{"compound": "CaAlTaO₅", "space_group": "C2/c", "method": "r2SCAN meta-GGA", "average atomic basin volume of calcium from Bader analysis [Å³]": 12.5, "average atomic basin volume of aluminum from Bader analysis [Å³]": 3.5, "average atomic basin volume of tantalum from Bader analysis [Å³]": 8.8, "average atomic basin volume of oxygen from Bader analysis [Å³]": 15.2}
{"compound": "Nd3CBr5", "space_group": "P-1", "method": "r2SCAN+rVV10", "average atomic basin volume of neodymium from Bader analysis [Å³]": 20.6, "average atomic basin volume of carbon from Bader analysis [Å³]": 15.3, "average atomic basin volume of bromine from Bader analysis [Å³]": 38.3}
{"compound": "Ba₂ZnGa₄Si₃", "space_group": "P4̄m2", "method": "r2SCAN meta-GGA", "average atomic basin volume of barium from Bader analysis [Å³]": 25.2, "average atomic basin volume of zinc from Bader analysis [Å³]": 18.6, "average atomic basin volume of gallium from Bader analysis [Å³]": 19.4, "average atomic basin volume of silicon from Bader analysis [Å³]": 23.0}
{"compound": "Y₄Rh₂InGe₄", "space_group": "C2/m", "method": "r2SCAN meta-GGA", "average atomic basin volume of yttrium from Bader analysis [Å³]": 16.0, "average atomic basin volume of rhodium from Bader analysis [Å³]": 21.0, "average atomic basin volume of indium from Bader analysis [Å³]": 29.2, "average atomic basin volume of germanium from Bader analysis [Å³]": 22.6}
{"compound": "CaBiInBr₆", "space_group": "P3̄1c", "method": "r2SCAN+rVV10", "average atomic basin volume of calcium from Bader analysis [Å³]": 13.8, "average atomic basin volume of bismuth from Bader analysis [Å³]": 22.1, "average atomic basin volume of indium from Bader analysis [Å³]": 31.3, "average atomic basin volume of bromine from Bader analysis [Å³]": 41.7}
{"compound": "C₁₂H₈F₂N₂", "space_group": "P2₁/c", "method": "r2SCAN+rVV10", "average atomic basin volume of carbon from Bader analysis [Å³]": 10.0, "average atomic basin volume of hydrogen from Bader analysis [Å³]": 6.2, "average atomic basin volume of nitrogen from Bader analysis [Å³]": 14.1, "average atomic basin volume of fluorine from Bader analysis [Å³]": 15.7}
{"compound": "Ni₂As", "space_group": "Cmc2₁", "method": "r2SCAN meta-GGA", "average atomic basin volume of nickel from Bader analysis [Å³]": 10.9, "average atomic basin volume of arsenic from Bader analysis [Å³]": 14.9}
{"compound": "Sr2Pd4P3", "space_group": "I-4m2", "method": "r2SCAN meta-GGA", "average atomic basin volume of strontium from Bader analysis [Å³]": 17.1, "average atomic basin volume of palladium from Bader analysis [Å³]": 20.4, "average atomic basin volume of phosphorus from Bader analysis [Å³]": 18.4}
{"compound": "Fr₅NaI₆", "space_group": "C2/m", "method": "r2SCAN+rVV10", "average atomic basin volume of francium from Bader analysis [Å³]": 47.3, "average atomic basin volume of sodium from Bader analysis [Å³]": 11.9, "average atomic basin volume of iodine from Bader analysis [Å³]": 63.1}
{"compound": "Yb3Cu4Ge4", "space_group": "Immm", "method": "r2SCAN meta-GGA", "average atomic basin volume of ytterbium from Bader analysis [Å³]": 15.4, "average atomic basin volume of copper from Bader analysis [Å³]": 14.8, "average atomic basin volume of germanium from Bader analysis [Å³]": 21.5}
{"compound": "Ca₂PtAu", "space_group": "Fm3̄m", "method": "r2SCAN meta-GGA", "average atomic basin volume of calcium from Bader analysis [Å³]": 13.1, "average atomic basin volume of platinum from Bader analysis [Å³]": 32.1, "average atomic basin volume of gold from Bader analysis [Å³]": 30.1}
{"compound": "Hg₃Tl₄O₂", "space_group": "C2/m", "method": "r2SCAN+rVV10", "average atomic basin volume of mercury from Bader analysis [Å³]": 30.8, "average atomic basin volume of thallium from Bader analysis [Å³]": 26.0, "average atomic basin volume of oxygen from Bader analysis [Å³]": 13.8}
{"compound": "MgRh₃O₆", "space_group": "P2/m", "method": "r2SCAN meta-GGA", "average atomic basin volume of magnesium from Bader analysis [Å³]": 5.3, "average atomic basin volume of rhodium from Bader analysis [Å³]": 12.4, "average atomic basin volume of oxygen from Bader analysis [Å³]": 11.1}
{"compound": "SrCa3Rh8", "space_group": "R3m", "method": "r2SCAN meta-GGA", "average atomic basin volume of strontium from Bader analysis [Å³]": 16.3, "average atomic basin volume of calcium from Bader analysis [Å³]": 12.7, "average atomic basin volume of rhodium from Bader analysis [Å³]": 20.1}
{"compound": "TiCoGe₂", "space_group": "Pbam", "method": "r2SCAN meta-GGA", "average atomic basin volume of titanium from Bader analysis [Å³]": 10.4, "average atomic basin volume of cobalt from Bader analysis [Å³]": 12.0, "average atomic basin volume of germanium from Bader analysis [Å³]": 16.5}
{"compound": "NiPtGe₂", "space_group": "Pmc2₁", "method": "r2SCAN meta-GGA", "average atomic basin volume of nickel from Bader analysis [Å³]": 11.9, "average atomic basin volume of platinum from Bader analysis [Å³]": 19.1, "average atomic basin volume of germanium from Bader analysis [Å³]": 14.2}
{"compound": "PbVWO6", "space_group": "C2", "method": "r2SCAN+U", "average atomic basin volume of lead from Bader analysis [Å³]": 21.6, "average atomic basin volume of vanadium from Bader analysis [Å³]": 6.9, "average atomic basin volume of tungsten from Bader analysis [Å³]": 8.6, "average atomic basin volume of oxygen from Bader analysis [Å³]": 14.3}
{"compound": "Ti₆FeNi₅", "space_group": "P2/m", "method": "r2SCAN meta-GGA", "average atomic basin volume of titanium from Bader analysis [Å³]": 10.2, "average atomic basin volume of iron from Bader analysis [Å³]": 16.6, "average atomic basin volume of nickel from Bader analysis [Å³]": 16.5}
{"compound": "C₃₀H₁₈O₆", "space_group": "P1̄", "method": "r2SCAN+rVV10", "average atomic basin volume of carbon from Bader analysis [Å³]": 10.6, "average atomic basin volume of hydrogen from Bader analysis [Å³]": 6.4, "average atomic basin volume of oxygen from Bader analysis [Å³]": 13.4}
{"compound": "K₃Li₂RhF₉", "space_group": "P3̄m1", "method": "r2SCAN meta-GGA", "average atomic basin volume of potassium from Bader analysis [Å³]": 18.0, "average atomic basin volume of lithium from Bader analysis [Å³]": 3.1, "average atomic basin volume of rhodium from Bader analysis [Å³]": 10.2, "average atomic basin volume of fluorine from Bader analysis [Å³]": 14.5}
{"compound": "HfV4Mo5", "space_group": "P4/mmm", "method": "r2SCAN meta-GGA", "average atomic basin volume of hafnium from Bader analysis [Å³]": 14.5, "average atomic basin volume of vanadium from Bader analysis [Å³]": 10.9, "average atomic basin volume of molybdenum from Bader analysis [Å³]": 18.5}
{"compound": "MgAg6In5", "space_group": "C2/m", "method": "r2SCAN meta-GGA", "average atomic basin volume of magnesium from Bader analysis [Å³]": 6.7, "average atomic basin volume of silver from Bader analysis [Å³]": 21.2, "average atomic basin volume of indium from Bader analysis [Å³]": 21.7}
{"compound": "Ti2NbNi2", "space_group": "P4/mbm", "method": "r2SCAN meta-GGA", "average atomic basin volume of titanium from Bader analysis [Å³]": 10.3, "average atomic basin volume of niobium from Bader analysis [Å³]": 18.8, "average atomic basin volume of nickel from Bader analysis [Å³]": 16.5}
{"compound": "Ag₅Au₄In", "space_group": "C2/m", "method": "r2SCAN meta-GGA", "average atomic basin volume of silver from Bader analysis [Å³]": 16.4, "average atomic basin volume of gold from Bader analysis [Å³]": 19.8, "average atomic basin volume of indium from Bader analysis [Å³]": 16.2}